Computed values

Compound	Symmetry	System	Functional	Surface electron affinity (EA) [eV]
hexagonal lanthanum indate	P6_3/mmc, No. 194	(10-10)-oriented surface, InO2 termination above La2O2, from the bulk band edges	HSE06	2.91